At the PBEsol+SOC level, MnFeNiGa (space group F-43m) shows a density of states within about 0.2 eV of the Fermi level of 0.622 states/eV per atom, a largest spin moment on one atom of 2.733 μB and a largest orbital moment on one atom, in size of 0.021 μB. According to r²SCAN+rVV10, InBiPo (space group Pnma) has an energy above hull of 0.0 meV/atom, a cohesive energy of 2.75 eV/atom, a density of 8.18 g/cm³ and a formation energy with spin-orbit coupling of -0.149 eV/atom. At the RPBE level, B2 YZn(110) surface (remark: on (110), O next to Y, H to Y and Zn) shows an energy of H2O's fragments side by side in RPBE of -1.89 eV. According to r2SCAN, SrZrV2O8 (space group C2/m) has an elastic constant (C11) of 69.5 GPa, an elastic constant (C12) of 42.0 GPa, an elastic constant (C13) of 28.3 GPa, an elastic constant (C22) of 162 GPa, an elastic constant (C23) of 56.0 GPa and an elastic constant (C33) of 109 GPa. At the r²SCAN+rVV10 level, 1L MoTe2 supported on Cu (100) shows a unrelaxed work of separation of 1.00 J/m², a spacing of 2.51 Å and a work function of the contact of 4.66 eV. According to HSE06, AlP (110)/Ga2AsP (112) [zincblende (110)], lattice match 2 (remark: not checked against measurements) has a valence offset (film less substrate) of -0.92 eV and a conduction offset (film less substrate) of -0.42 eV. At the r²SCAN+U+rVV10 level, Mn2AtCl3 (space group P-3m1) shows an electron mass (in the ab plane) of 1.2 m_e. At the r2SCAN level, La4Zn2S (space group C2/m) shows a plasma frequency of 2.04 eV, a rms Fermi velocity of 2.46 ×10⁵ m/s, a resistivity times mean free path of 31.0 ×10⁻¹⁶ Ω m², a lowest plasma frequency of 1.46 eV, a highest plasma frequency of 2.77 eV and a resistivity times mean free path along best axis of 18.4 ×10⁻¹⁶ Ω m². According to r2SCAN, LiBaSb(10-10) surface (space group P6_3/mmc) has a surface ionization energy of 3.3 eV. At the r2SCAN level, ZrTi2Ni3PdAs4 (space group Pm) shows a mean Bader charge (Zr) of 1.66 e, a mean Bader charge (Ti) of 1.44 e, a mean Bader charge (Ni) of -0.17 e, a mean Bader charge (Pd) of -0.58 e and a mean Bader charge (As) of -0.86 e. At the PET-MAD-S 1.6 (machine-learned potential) level, Cu12Sn3Sb (space group Fmm2) shows a lowest optical phonon at the zone centre (negative if imaginary) of 62.74 cm⁻¹. According to r²SCAN+rVV10, Y3SiTe2 (space group C2/c) has a mean Bader charge (Y) of 1.70 e, a mean Bader charge (Si) of -2.18 e and a mean Bader charge (Te) of -1.46 e. At the r2SCAN level, Na2Sc3Cl8 (space group Cm) shows a net magnetic moment of 0.0 μB per atom. According to r²SCAN+U, TmCoO3 (space group Pnma) (remark: without LO-TO splitting) has a highest zone-center phonon frequency of 686 cm⁻¹. At the r²SCAN+U level, CrTiAsO6 (space group P-31c) (calculated at 300 K) shows a lattice thermal conductivity (a) of 15 W/(m K), a lattice thermal conductivity (b) of 15 W/(m K) and a lattice thermal conductivity (c) of 14 W/(m K). At the r2SCAN level, NbIr7 (space group Fm-3m) shows a states at the Fermi level of 0.77 per eV per atom. According to r²SCAN+rVV10, ZrP2Se6 (space group R3) has a volume of 27 Å³ per atom. At the r2SCAN level, CaYSc2Se4 (space group P2/m) shows a daylight through a 10 nm film of 82 %, a width of hyperbolic range of 0.00 eV and a mean interband ε2 from 800 to 2500 nm of 10. According to r²SCAN and HSE06, GdY3O6 (space group C2) has an elastic constant (C44) of 72.3 GPa, an elastic constant (C55) of 53.4 GPa, an elastic constant (C66) of 72.2 GPa, an elastic constant (C15) of 0.3 GPa, an elastic constant (C25) of 0.1 GPa and an elastic constant (C35) of 0.4 GPa. At the PBEsol level, the (100) surface of FePdNi4 (space group C2/m) (11.3 Å film) shows a surface energy of 2.6 J/m². At the r²SCAN+rVV10 level, CsAgZnI4 (space group P2_1/m) shows a formation energy of -0.9 eV per atom. According to r²SCAN+rVV10, BaAg6Te4 (space group Cm) has an electron mass (along b) of 0.080 m_e, an electron mass (at 6° from the normal to the bc plane) of 0.10 m_e and an electron mass (at 6° from c) of 0.21 m_e. At the r2SCAN level, SrPdGe2 (space group R-3m) shows a colour CIELAB (L*) of 73, a colour CIELAB (a*) of 1, a colour CIELAB (b*) of 4 and a colour CIELAB (C*) of 4. According to r2SCAN, Sr4Ta2O9(10-10) surface (space group P6_3/m) (outermost layer 2 Sr (out of Sr2Ta2), subsurface 2 O, O, O, 2 Ta (out of Sr2Ta2) and 2 O) has a filled surface states above valence top of 0.45 eV, an empty surface states below conduction bottom of 1.43 eV and a tensile surface stress averaged over directions of 0.8 N/m.